DFT (r2SCAN) gives Ti2SrBaN4 (space group P4mm, No. 99) (remark: signs depend on the cell's orientation) an ions' part of the Pockels coefficient (r33) of -0.08 pm/V, an ions' part of the Pockels coefficient (r13) of 0.04 pm/V and an ions' part of the Pockels coefficient (r51) of 0.37 pm/V.

r²SCAN+rVV10 gives Li2BeSiTe4 (space group I-4) an elastic constant (C16) of -0.8 GPa.

DFT (r2SCAN) predicts that Sc2C3O9 (space group I2_13, No. 199) has a volume of 12.2 Å³ per atom.

r²SCAN+rVV10 predicts that InLuBa2Se5 (space group Cmc2_1, No. 36) (at a temperature of 600 K) has a lattice thermal conductivity (a) of 1.5 W/(m K), a lattice thermal conductivity (b) of 0.54 W/(m K) and a lattice thermal conductivity (c) of 0.72 W/(m K).

DFT (r2SCAN) predicts that In2AgLa (space group Cmcm, No. 63) has a plasma frequency of 4.27 eV, a rms Fermi velocity of 5.73 ×10⁵ m/s, a resistivity times mean free path of 16.3 ×10⁻¹⁶ Ω m², a lowest plasma frequency of 2.64 eV, a highest plasma frequency of 5.41 eV and a resistivity times mean free path along best axis of 10.1 ×10⁻¹⁶ Ω m².

DFT (PBEsol) gives GaInP2 (space group P3m1, No. 156) a lowest optical phonon at the zone centre (negative if imaginary) of 60.57 cm⁻¹, a mean lattice thermal conductivity at 300 K of 40.86 W/(m K), a lattice thermal conductivity across the c axis at 300 K of 42.49 W/(m K), a lattice thermal conductivity along the c axis at 300 K of 37.60 W/(m K) and a mean lattice thermal conductivity at 300 K with a single isotope of each element of 41.99 W/(m K).

HSE06+SOC gives Ag4Bi3InS8 (space group R-3m) a undoped Seebeck coefficient with scattering by density of states (300 K) of -163 μV/K, a undoped Seebeck coefficient with scattering by density of states (600 K) of -128 μV/K and a undoped Seebeck coefficient with scattering by density of states (900 K) of -113 μV/K.

Meep, on r²SCAN gives Y4CdS2 (space group Cmcm) a wire-grid extinction ratio at 365 nm of 14.5 dB and a wire-grid transmittance at 365 nm of 63 %.

r²SCAN+U with the gap of HSE06, with independent particles gives VLuO3 (space group Pnma, No. 62) a film's extinction coefficient k at 248 nm of 0.20 and a film's refractive index n at 248 nm of 2.45.

r²SCAN+rVV10 with HSE06 band edges gives substitutional O on the Sb site in chalcopyrite MgGeSb2 a zero phonon line (electron capture at charge 0) of 0.77 eV, a relaxation energy (electron capture at charge 0) of 0.30 eV, a mean phonon energy (electron capture at charge 0) of 19 meV, a lower bound on the Huang Rhys factor (electron capture at charge 0) of 15.4, a classical barrier to nonradiative capture (electron capture at charge 0) of 0.19 eV and an emission peak if radiative (electron capture at charge 0) of 0.47 eV.

r²SCAN+rVV10 with HSE06 band edges predicts that monolayer MoSi2N4 stacked on monolayer MoSe2 has an electron barrier from the lower sheet into the upper of 0.204 eV.

r²SCAN+rVV10 predicts that Tc3YSi2 (space group Cccm, No. 66) has a density of 7.49 g/cm³, an energy above competing phases of 180 meV/atom, a cohesive energy of 6.13 eV/atom and a states at Fermi level of 0.84 per eV per atom.

r²SCAN+rVV10 with HSE06 band edges gives KMgF3(110) deposited on RbLaO2(10-14) a valence offset (film less substrate) of -5.03 eV and a conduction offset (film less substrate) of 0.0227 eV.

hybrid DFT (HSE06) gives Be2PH (space group Pm) a calculated least direct gap of 3.09 eV and a calculated band gap with spin-orbit coupling of 3.05 eV.

DFT (r2SCAN) gives Fe6LiGe4 (space group R-3m, No. 166) a magnetic moment of 0.00 μB per atom.

r²SCAN+U predicts that WFeCa2O6 (space group P1, No. 1) has an elastic constant (C45) of -13.8 GPa, an elastic constant (C46) of -2.3 GPa and an elastic constant (C56) of 11.9 GPa.